{"compound": "Bi2 La3 Y1", "space_group": "P-4m2, tetragonal", "method": "r2SCAN+rVV10", "formation energy per atom [eV per atom]": -0.9}
{"compound": "ordered Ba0.5Sr0.5PtSn2", "space_group": "Amm2, orthorhombic", "method": "r2SCAN", "shear modulus of elasticity [GPa]": 22.9, "Young's modulus (Y) [GPa]": 60.9, "Poisson ratio (ν)": 0.33, "crystallographic density Dx [g/cc]": 8.54, "bulk modulus −V(∂P/∂V) [GPa]": 55.6, "AU": 1.5}
{"compound": "Al1 B2 Cr1 Mn1", "space_group": "C2/m, monoclinic", "method": "PBEsol", "DOS near EF (about ±0.4 eV) [states/eV per atom]": 0.472, "Hill shear modulus [GPa]": 181.6, "Young's modulus (Voigt–Reuss–Hill average) [GPa]": 437.7, "highest zone-center phonon frequency of the computed cell [cm-1]": 919.9, "enthalpy of mixing ΔH_mix from the Cmmm end members Mn2AlB2 and Cr2AlB2 [meV per atom]": -8.949, "Hill-averaged Poisson ratio": 0.205}
{"compound": "Ca2 La1 Ru1", "space_group": "Pnma, orthorhombic", "method": "r2SCAN", "mean atomic volume [Å³/atom]": 31}
{"compound": "Fe1 Nb1 O6 Sr2", "space_group": "I4/m, tetragonal", "method": "PBEsol", "remark": "not the ground state", "formation energy per atom [eV per atom]": -2.6}
{"compound": "Ag1 Ba3(001) surface", "space_group": "Cmcm, orthorhombic", "system": "top layer Ba, then BaAg", "method": "r2SCAN", "azimuthally averaged tensile surface stress [N/m]": 0.2}
{"compound": "Ni1 Pd1 Sn4", "space_group": "R-3m, rhombohedral", "system": "lattice fixed to that of CoNiSn4", "method": "BEEF-vdW", "DOS near EF (about ±0.2 eV) [states/eV per atom]": 0.388}
{"compound": "SrGa2S4", "space_group": "Cccm", "system": "at 300 K", "method": "r2SCAN", "lattice thermal conductivity (kL) [W/m·K]": 3.8, "lattice contribution to thermal conductivity in the isotopically pure limit [W/m·K]": 3.9, "lattice thermal conductivity κL for 100 nm grains [W/m·K]": 2.6, "thermal diffusivity due to phonons [mm²/s]": 2.4, "isochoric heat capacity Cv [MJ/(m³ K)]": 1.57, "heat-capacity-weighted anharmonic phonon linewidth as a percentage of frequency": 2.2}
{"compound": "MgHfN2", "space_group": "I41/amd", "method": "strained cells' stresses (r2SCAN)", "longitudinal elastic modulus (AMSET input) [GPa]": 417}
{"compound": "Ni1 Si1 Zn1", "space_group": "Pmmm, orthorhombic", "method": "AM05", "DOS near EF (about ±0.2 eV) [states/eV per atom]": 0.420, "Fermi velocity averaged over the Fermi surface [10⁵ m/s]": 6.495}
{"compound": "ordered Hg0.25Cd0.75Se", "space_group": "P-43m, cubic", "system": "native selenium interstitial, under the most favorable growth conditions for the defect", "method": "r2SCAN+rVV10 with HSE06 band edges", "energy of formation for net charge +3 with the electron chemical potential at the VBM [eV]": 1.36, "energy of formation for net charge +2 with the electron chemical potential at the VBM [eV]": 0.96, "energy of formation for net charge +1 with the electron chemical potential at the VBM [eV]": 1.20, "energy of formation for net charge 0 with the electron chemical potential at the VBM [eV]": 1.51}
{"compound": "CoIrHf3Si4", "space_group": "Cm", "method": "HSE06", "calculated bandgap [eV]": 0.0}